Task: estimate the DFT-r2SCAN result for tetragonal Ca4SnBi [P4mm].
Answer: volume of the unit cell 200.4 Å³, number of formula units Z 1 and volume per atom 33.40 Å³

Task: estimate the SevenNet-l3i5 (machine-learned potential) result for rhombohedral PdNi [R-3m].
Answer: volume of the unit cell (hexagonal axes, 6 atoms) 80.55 Å³ and volume per atom 13.42 Å³

Q: What does PET-OMat-S (machine-learned potential) give for MgGeSi2N4 [I-4]?
A: The volume of the unit cell is 186.5 Å³ and the number of atoms in the cell is 16.

Task: estimate the DFT-r2SCAN result for simple cubic Sb.
Answer: volume of the unit cell 29.40 Å³ and number of atoms in the cell 1

Q: What does DFT (LDA) give for trigonal HgZnTe2 [P3m1]?
A: The volume of the unit cell is 122.1 Å³, the number of formula units Z is 1 and the volume per atom is 30.53 Å³.

Task: estimate the DFT-PBEsol result for monoclinic ZnSnAl4O8 [C2/m].
Answer: volume of the unit cell (Z = 2) 296.5 Å³

Q: What does rVV10 give for monoclinic InSbSeTe2 [C2/m]?
A: The volume of the unit cell (Z = 4) is 630.3 Å³.

Task: estimate the MACE-MPA-0 (machine-learned potential) result for ZrFeRhGa [F-43m].
Answer: volume of the unit cell (16 atoms) 241.1 Å³